Simulation summary

r²SCAN run on Ge₃Si (space group P-4m2), -1.5% uniaxial strain along [001] finished: strain energy per atom = 1.716 meV per atom, applied uniaxial stress (σ > 0 for tension) = -1.577 GPa
GGA-PBEsol run on FeSi-type RuSi (space group P213), -2% biaxial strain in the (111) plane finished: strain energy per atom = 15.89 meV per atom, average in-plane stress (tensile positive) = -10.03 GPa
r2SCAN+D3(BJ) run on CsBrF₂ (space group R-3m), -0.75% biaxial strain in the (0001) plane finished: strain energy per atom = 0.572 meV per atom, average in-plane stress (tensile positive) = -0.283 GPa
HSE run on Rh₈RuOs (space group P2/m), -3% biaxial strain in the (100) plane, other dimensions held finished: strain energy per atom = 64.67 meV per atom, average in-plane stress (tensile positive) = -28.08 GPa
MACE-MPA-0 (machine-learned potential) run on Pb₂In₂KCs (space group P4mm), +3.38% shear strain between [100] and [001] finished: strain energy per atom = 0.876 meV per atom, shear stress = 0.211 GPa
SevenNet-0 (machine-learned potential) run on FePd7 (space group Fm-3m), +1.5% biaxial strain in the (110) plane finished: strain energy per atom = 4.921 meV per atom, average in-plane stress (tensile positive) = 3.430 GPa
r²SCAN run on HfSrO₃ (space group Cmcm), +1% biaxial strain in the (001) plane finished: strain energy per atom = 2.651 meV per atom, average in-plane stress (tensile positive) = 3.087 GPa
r²SCAN run on CdMg₃TeS₃ (space group R3m), +1% uniaxial strain along [11-20] finished: strain energy per atom = 0.395 meV per atom, applied uniaxial stress (σ > 0 for tension) = 0.489 GPa